First-principles data

- In6S7(101) (P21/m)/Si(110) (Fd-3m): r2SCAN+rVV10 with HSE06 band edges VBM of In6S7 relative to Si 0.147 eV, CBM of In6S7 relative to Si -0.264 eV
- ScPtSb(110) (F-43m)/K2S(111) (Fm-3m): r2SCAN+rVV10 with HSE06 band edges VBM of ScPtSb relative to K2S 2.13 eV, CBM of ScPtSb relative to K2S -0.45 eV